Simulation summary

SrCaLa2Co (P4/mmm) | r²SCAN | field gradient Vzz (Sr) -10.5 ×10²¹ V/m² | field gradient's asymmetry (Sr) 0.00 | quadrupole coupling size (Sr) 77.5 MHz | highest NQR line (Sr) 12.9 MHz | field gradient Vzz (Ca) -1.97 ×10²¹ V/m² | field gradient's asymmetry (Ca) 0.00
AlLi<sub>2</sub>B<sub>5</sub>O<sub>10</sub> (P2<sub>1</sub>/c) | r²SCAN | field gradient Vzz (Al) -1.00 ×10²¹ V/m² | field gradient's asymmetry (Al) 0.35 | quadrupole coupling size (Al) 3.53 MHz | highest NQR line (Al) 1.04 MHz
Sr2Mg4Au3In (P-4m2) | r²SCAN | field gradient Vzz (Sr) 1.43 ×10²¹ V/m² | field gradient's asymmetry (Sr) 0.46 | quadrupole coupling size (Sr) 10.6 MHz | highest NQR line (Sr) 1.73 MHz | field gradient Vzz (In) -13.7 ×10²¹ V/m² | field gradient's asymmetry (In) 0.00
CuNi2Te4 (Fd-3m) | r²SCAN | field gradient Vzz (Cu) 0.00 ×10²¹ V/m² | field gradient Vzz (Ni) -1.78 ×10²¹ V/m² | field gradient's asymmetry (Ni) 0.00 | quadrupole coupling size (Ni) 6.99 MHz | highest NQR line (Ni) 3.49 MHz
Zn<sub>4</sub>Ag<sub>3</sub>Sc (P4/mmm) | r²SCAN | field gradient Vzz (Sc) -0.92 ×10²¹ V/m² | field gradient's asymmetry (Sc) 0.00 | quadrupole coupling size (Sc) 4.87 MHz | highest NQR line (Sc) 1.04 MHz | field gradient Vzz (Zn) -0.95 ×10²¹ V/m² | field gradient's asymmetry (Zn) 0.41
Ga<sub>3</sub>Co<sub>2</sub>Eu (Cmcm) | r²SCAN | field gradient Vzz (Eu) -11.7 ×10²¹ V/m² | field gradient's asymmetry (Eu) 0.02 | quadrupole coupling size (Eu) 255 MHz | highest NQR line (Eu) 76.4 MHz | field gradient Vzz (Co) 1.22 ×10²¹ V/m² | field gradient's asymmetry (Co) 0.63
BiAuAg<sub>6</sub> (P-6m2) | r²SCAN | field gradient Vzz (Bi) -10.3 ×10²¹ V/m² | field gradient's asymmetry (Bi) 0.00 | quadrupole coupling size (Bi) 105 MHz | highest NQR line (Bi) 17.5 MHz
KCaBO3 (P63/mmc) | r²SCAN | field gradient Vzz (K) 5.91 ×10²¹ V/m² | field gradient's asymmetry (K) 0.00 | quadrupole coupling size (K) 8.61 MHz | highest NQR line (K) 4.31 MHz | field gradient Vzz (Ca) -1.37 ×10²¹ V/m² | field gradient's asymmetry (Ca) 0.00
Li2MnGeCl6 (R3) | r²SCAN+U | field gradient Vzz (Mn) 0.24 ×10²¹ V/m² | field gradient's asymmetry (Mn) 0.00 | quadrupole coupling size (Mn) 1.95 MHz | highest NQR line (Mn) 0.585 MHz | field gradient Vzz (Ge) 0.37 ×10²¹ V/m² | field gradient's asymmetry (Ge) 0.09
Sn<sub>6</sub>Cu<sub>6</sub>Sr (Immm) | r²SCAN | field gradient Vzz (Sr) -1.03 ×10²¹ V/m² | field gradient's asymmetry (Sr) 0.74 | quadrupole coupling size (Sr) 7.61 MHz | highest NQR line (Sr) 1.21 MHz
Ga<sub>2</sub>CuNiLa (P4/nmm) | r²SCAN | field gradient Vzz (La) 1.29 ×10²¹ V/m² | field gradient's asymmetry (La) 0.00 | quadrupole coupling size (La) 6.41 MHz | highest NQR line (La) 1.37 MHz | field gradient Vzz (Ni) 1.26 ×10²¹ V/m² | field gradient's asymmetry (Ni) 0.00
CoIr2Pd (R-3m) | r²SCAN | field gradient Vzz (Co) -3.95 ×10²¹ V/m² | field gradient's asymmetry (Co) 0.00 | quadrupole coupling size (Co) 40.1 MHz | highest NQR line (Co) 8.59 MHz | field gradient Vzz (Pd) 2.95 ×10²¹ V/m² | field gradient's asymmetry (Pd) 0.00
Al<sub>2</sub>Cr<sub>3</sub>TiC<sub>2</sub> (P3m1) | r²SCAN | field gradient Vzz (Ti) 3.47 ×10²¹ V/m² | field gradient's asymmetry (Ti) 0.08 | quadrupole coupling size (Ti) 20.8 MHz | highest NQR line (Ti) 4.44 MHz
CsGdPo2 (R-3m) | r²SCAN+rVV10 | field gradient Vzz (Cs) -8.71 ×10²¹ V/m² | field gradient's asymmetry (Cs) 0.00 | quadrupole coupling size (Cs) 0.723 MHz | highest NQR line (Cs) 0.155 MHz | field gradient Vzz (Gd) 0.60 ×10²¹ V/m² | field gradient's asymmetry (Gd) 0.13
Al<sub>2</sub>InSc<sub>3</sub> (P4/mmm) | r²SCAN | field gradient Vzz (In) -12.5 ×10²¹ V/m² | field gradient's asymmetry (In) 0.00 | quadrupole coupling size (In) 233 MHz | highest NQR line (In) 38.9 MHz | field gradient Vzz (Al) -2.42 ×10²¹ V/m² | field gradient's asymmetry (Al) 0.00
TaRbFr<sub>2</sub>Te<sub>4</sub> (I-42m) | r²SCAN+rVV10 | field gradient Vzz (Ta) -0.098 ×10²¹ V/m² | field gradient's asymmetry (Ta) 0.00 | quadrupole coupling size (Ta) 7.48 MHz | highest NQR line (Ta) 1.60 MHz | field gradient Vzz (Te) 3.23 ×10²¹ V/m² | field gradient's asymmetry (Te) 0.36
Zn<sub>2</sub>LaSi<sub>2</sub> (P4/mmm) | r²SCAN | field gradient Vzz (La) 6.00 ×10²¹ V/m² | field gradient's asymmetry (La) 0.00 | quadrupole coupling size (La) 29.9 MHz | highest NQR line (La) 6.41 MHz | field gradient Vzz (Zn) 3.13 ×10²¹ V/m² | field gradient's asymmetry (Zn) 0.82
PtHfSi<sub>2</sub> (Cmcm) | r²SCAN | field gradient Vzz (Hf) -6.59 ×10²¹ V/m² | quadrupole coupling size (Hf) 537 MHz | highest NQR line (Hf) 108 MHz
LaIrZn2 (Cmcm) | r²SCAN | field gradient Vzz (La) 5.91 ×10²¹ V/m² | quadrupole coupling size (La) 29.4 MHz | highest NQR line (La) 6.30 MHz | field gradient Vzz (Zn) 3.36 ×10²¹ V/m² | field gradient's asymmetry (Zn) 0.25
Ga<sub>5</sub>Sr<sub>6</sub>N (R-3c) | r²SCAN | field gradient Vzz (Sr) -5.64 ×10²¹ V/m² | field gradient's asymmetry (Sr) 0.46 | quadrupole coupling size (Sr) 41.6 MHz | highest NQR line (Sr) 6.81 MHz | field gradient Vzz (N) 0.56 ×10²¹ V/m² | field gradient's asymmetry (N) 0.00
Al<sub>2</sub>PdBa<sub>2</sub> (R-3m) | r²SCAN | field gradient Vzz (Ba) -5.23 ×10²¹ V/m² | field gradient's asymmetry (Ba) 0.00 | quadrupole coupling size (Ba) 29.8 MHz | highest NQR line (Ba) 14.9 MHz | field gradient Vzz (Pd) 2.93 ×10²¹ V/m² | field gradient's asymmetry (Pd) 0.00
Ru<sub>5</sub>VY<sub>2</sub>Si<sub>2</sub> (P4/mbm) | r²SCAN | field gradient Vzz (Y) 10.1 ×10²¹ V/m² | field gradient's asymmetry (Y) 0.64 | field gradient Vzz (V) -0.23 ×10²¹ V/m² | field gradient's asymmetry (V) 0.00 | quadrupole coupling size (V) 0.290 MHz | highest NQR line (V) 0.062 MHz
AlFe<sub>5</sub>Hf<sub>2</sub>B<sub>2</sub> (P4/mbm) | r²SCAN | field gradient Vzz (Hf) 8.08 ×10²¹ V/m² | field gradient's asymmetry (Hf) 0.86 | quadrupole coupling size (Hf) 659 MHz | highest NQR line (Hf) 130 MHz | field gradient Vzz (Al) 0.47 ×10²¹ V/m² | field gradient's asymmetry (Al) 0.00
MoZnN<sub>2</sub> (P6<sub>3</sub>mc) | r²SCAN | field gradient Vzz (Zn) -11.9 ×10²¹ V/m² | field gradient's asymmetry (Zn) 0.00 | quadrupole coupling size (Zn) 35.2 MHz | highest NQR line (Zn) 10.6 MHz | field gradient Vzz (Mo) -4.02 ×10²¹ V/m² | field gradient's asymmetry (Mo) 0.00